DFT results

YbBr₂ in Pbca by DFT-r2SCAN -> volume of the unit cell (Z = 8) 708.0 Å³
PdLiO₆Cl in P312 by PET-OMAD-S (machine-learned potential) -> unit-cell volume 94.23 Å³, number of formula units Z 1